AlPSe3 (R3), sheet, 4 layers | r²SCAN+D3(BJ) (remark: doubtful) | surface ionization energy 3.79 eV
intermetallic Fe3InSn2 (P6/mmm) | DFT (r2SCAN) | density of states within about 0.4 eV of the Fermi level 0.418 states/eV per atom | largest spin moment on one atom 2.381 μB
Mg3Te4O11 (P-1) | hybrid DFT (HSE06) | calculated band gap 4.16 eV
yttrium gallium germanide (Y3Ga2Ge3) (I4cm) | DFT (r2SCAN) | resistivity times mean free path along worst axis 33.3 ×10⁻¹⁶ Ω m²
intermetallic Zr2RhZn (Amm2) | DFT (r2SCAN) | interband ε2 (0.5 eV) 104 | interband ε2 (0.75 eV) 68 | interband ε2 (1 eV) 44 | interband ε2 (1.25 eV) 36 | interband ε2 (1.5 eV) 31 | interband ε2 (2 eV) 21
calcium rhodium germanide (Ca3Rh2Ge4) (C2/m) | DFT (r2SCAN) | states at the Fermi level per eV per atom of its element (Ca 3d) 0.39 | states at the Fermi level per eV per atom of its element (Rh 4d) 0.55 | states at the Fermi level per eV per atom of its element (Ge 4s) 0.043 | states at the Fermi level per eV per atom of its element (Ge 4p) 0.46
bismuth nickel gallium oxide (BiNi2GaO6) (R3) | hybrid DFT (HSE06) | calculated band gap 1.09 eV
olivine Mn2GeS4 | DFT (r2SCAN) | distance to the next valence band of its spin 0.18 eV
BiPOS2 (P4/nmm) | BEEF-vdW (remark: without LO-TO splitting) | top optical phonon 525 cm⁻¹
bismuth magnesium aluminum oxide (BiMg2AlO6) (R3) | hybrid DFT (HSE06) | net moment 0.00 μB per atom
MgSr2BaSi2O8 (P-3m1), V_{Sr} center, at the defect's most favorable μ limit | r²SCAN with HSE06 band edges (remark: further charges may be stable) | formation energy with Fermi level in mid gap -0.76 eV
Sr3Au4 (Immm) | DFT (r2SCAN) | bulk modulus 48 GPa
C9H12N2O5 (P21) | r²SCAN+rVV10 | mean electron mass 18.00 electron masses
ytterbium copper silicide (YbCu2Si2) (I4/mmm) | DFT (r2SCAN) | volume 15.5 Å³ per atom
intermetallic BaPdZnGa (R3m) | DFT (r2SCAN) (remark: metallic, and in good metals electrons carry most of the heat) | electronic thermal conductivity by Wiedemann Franz at 300 K 20 W/(m K) | bulk over shear modulus 2.75 | longitudinal sound speed 3.55 km/s | transverse sound speed 1.76 km/s | mean sound speed 1.97 km/s | Debye temperature 202 K | minimum lattice thermal conductivity 0.46 W/(m K)
CsMg2P3O10 (Pbcn) | DFT (r2SCAN) | energy above hull 0.0 meV/atom | cohesive energy 5.35 eV/atom | density 3.04 g/cm³
cesium copper cobalt chloride (CsCuCo2Cl8) (R-3) | r²SCAN+U+rVV10 | mean electron mass 4.50 electron masses
zircon-type gadolinium orthovanadate | DFT (PBEsol) (remark: in its own antiferromagnetic order) | net moment 0.00 μB per atom
Ta2Pr2O7Cl2 (C2/m) | DFT (r2SCAN) (remark: without LO-TO splitting) | top optical phonon 852 cm⁻¹
NbEuNaKO5 (P4/nmm), (101) slab, a half-occupied layer of Na termination above 2 O | DFT (r2SCAN) | surface energy 0.64 J/m²
FeHC5O4 (C2/m) | DFT (r2SCAN) | sunlight absorbed by an opaque piece 86 % | daylight through a 10 nm film 90 % | width of hyperbolic range 0.14 eV | mean interband ε2 from 800 to 2500 nm 2.5
C10H10K2O8S2 (P21/c) | r²SCAN+rVV10 | bulk modulus 21 GPa
lead magnesium nickel fluoride (PbMgNiF6) (P-31c) | r²SCAN+U | distance to the next valence band of its spin 0.19 eV
GeC (germanium carbide) (P63/mmc), -2.4% axial strain in the [0001] direction | evGW0@r²SCAN | calculated smallest direct gap 0.829 eV
Ba2MgZrS5 (Cmc21) | hybrid DFT (HSE06) | calculated band gap 1.97 eV
LiBr·H2O (Cmcm), n-type carriers | HSE06 + SOC | highest power factor over relaxation time (300 K) 2.6 ×10¹⁰ W/(m K² s) | highest power factor over relaxation time (600 K) 7.2 ×10¹⁰ W/(m K² s) | highest power factor over relaxation time (900 K) 13 ×10¹⁰ W/(m K² s)
In2WO6 (P2/c) | DFT (r2SCAN) | electron mass (at 12° from [10−1]) 1.0 m_e | electron mass (at 14° from [101]) 1.9 m_e | electron mass (along b) 5.7 m_e
iron platinum silicide (FePtSi) (P63/mmc), lattice parameters set to FeNiSi values | DFT (PBEsol) | density of states within about 0.2 eV of the Fermi level 0.875 states/eV per atom | spin polarisation near the Fermi level -23.76 % | elastic constant C11 476.1 GPa | elastic constant C12 685.8 GPa | elastic constant C13 318.8 GPa | elastic constant C33 742.7 GPa
intermetallic Sr4Zn (I4/mmm) | DFT (PBEsol) | energy of formation -0.05 eV per atom
vanadium tantalum carbide (VTaC2) (P3), C_{i}^0 center, supercell size: 36 atoms | optB88-vdW | density of states within about 0.4 eV of the Fermi level 0.471 states/eV per atom
AuSnTe3 (P-1) | r²SCAN+rVV10 | states at Fermi level with spin-orbit coupling 0.22 per eV per atom
intermetallic Sr6AgAl (I4/mmm) | DFT (r2SCAN) | cohesive energy 2.24 eV/atom | density 3.20 g/cm³